Computed values

| Crystal | Symmetry | Method | Result |
|---|---|---|---|
| SnAl2Te | P-4m2, tetragonal | r2SCAN+rVV10 | unit-cell volume (4 atoms) 120.3 Å³ |
| Hf2MnIr | Fm-3m | GGA-PBEsol | unit-cell volume 256.4 Å³; number of atoms in the cell 16 |